DFT results

Within DFT-HSE06, Cu2ZrSSeTe (space group C2/m) is found to have a unit cell volume (Z = 4) of 555.5 Å³ and a volume per atom of 23.15 Å³.
C10H13Cl2NO4 (space group P-1) was studied in r²SCAN+rVV10, where its unit cell volume equals 580.2 Å³ and its number of formula units Z equals 2.
Within DFT-r2SCAN, Sr₂Rh (space group Fm3̄m) is found to have a unit cell volume (12 atoms) of 387.1 Å³.
Pd (space group Im-3m) was studied in PET-OMat-S (machine-learned potential), where its unit cell volume equals 30.79 Å³, its number of atoms in the cell equals 2 and its volume per atom equals 15.40 Å³.
Within DFT-PBEsol, Ti₄CuAl₃ (space group P4/mmm) is found to have a unit cell volume of 121.9 Å³ and a number of formula units Z of 1.
Ta4Ru5Ag (space group C2/m) was studied in PET-MAD-S 1.6 (machine-learned potential), where its unit cell volume (20 atoms) equals 313.9 Å³.
ScIrAs (space group P6̄2m) was studied in DFT-r2SCAN, where its unit cell volume (Z = 3) equals 147.7 Å³.
Within r²SCAN+rVV10, PbInSe₂ (space group Cm) is found to have a unit cell volume (16 atoms) of 469.3 Å³.